Formula & Space group & Theory & Remark & Result \\
\hline
Al3GaSb4 & P-43m & SevenNet-l3i5 (machine-learned potential) & - & unit-cell volume 240.9 Å³; number of formula units Z 1 \\
AlInN2 & R-3m & WC & - & unit cell volume (hexagonal axes) 127.8 Å³; number of formula units Z 3 \\
BaPd2Tl2 & I4/mmm & r²SCAN & - & unit cell volume 259.2 Å³; number of atoms in the cell 10; volume per atom 25.92 Å³ \\
Lu2TiO5 & C2/c & r2SCAN+rVV10 & - & cell volume (Z = 4) 397.4 Å³ \\
MnCoSn2 & Fm-3m & PBEsol & not the ground state & cell volume 251.2 Å³; number of formula units Z 4 \\
Mg3Co3B4O12 & R3 & PBE+U & - & unit cell volume (hexagonal axes) 726.0 Å³; number of atoms in the cell 66 \\
CaPdAuGa2 & P4/nmm & r2SCAN+rVV10 & - & unit cell volume 191.1 Å³; number of formula units Z 2 \\
DyCo12Ga & Fm-3c & PBE & - & volume of the unit cell (112 atoms) 1413 Å³ \\
Cd4Fe4CO & Pmmm & PBEsol & - & conventional cell volume 153.6 Å³; number of atoms in the cell 10 \\
α-CuGaO2 & - & r²SCAN & - & volume of the unit cell (hexagonal axes, Z = 3) 131.3 Å³; volume per atom 10.94 Å³ \\
LaAuTe & Pnma & r²SCAN & - & unit cell volume 352.0 Å³; number of formula units Z 4 \\
Nb3IrNi2 & P4/mmm & SOGGA & - & volume of the conventional unit cell (6 atoms) 85.92 Å³ \\
ScNi2Al & Fm-3m & PBE & - & volume of the unit cell (16 atoms) 222.4 Å³ \\
Mg8Cd4Zn4SeS15 & Cm & r2SCANh & - & conventional cell volume 1447 Å³; number of formula units Z 2 \\
LiSiS & P-3m1 & HSE06 & - & cell volume V 111.8 Å³; number of formula units Z 2 \\
LaTaGe & P4/nmm & r²SCAN & - & unit cell volume (Z = 2) 140.9 Å³ \\
Ge5C7 & P3m1 & PBE & - & cell volume 141.8 Å³; number of formula units Z 1 \\
SrNiAuZn2 & Cmcm & LDA & - & cell volume V (Z = 4) 361.2 Å³ \\
Ca2ZrO4 & I4/mmm & HSE06 & - & unit-cell volume 201.1 Å³; number of atoms in the cell 14 \\
LuAl3 & P6_3/mmc & PET-MAD-S 1.6 (machine-learned potential) & - & volume of the conventional unit cell (Z = 2) 147.3 Å³; volume per atom 18.42 Å³ \\
Na3InP2 & Ibam & PBEsol & - & volume of the conventional unit cell (24 atoms) 585.9 Å³ \\
LuAu2CrS4 & C2/c & r²SCAN & - & unit-cell volume 1414 Å³; number of formula units Z 8 \\
Rb2NbSeCl5 & I4mm & PBEsol & - & cell volume V 509.6 Å³; number of atoms in the cell 18 \\
AlB3N4 & R3m & HSE06 & - & unit-cell volume (hexagonal axes, 24 atoms) 166.1 Å³ \\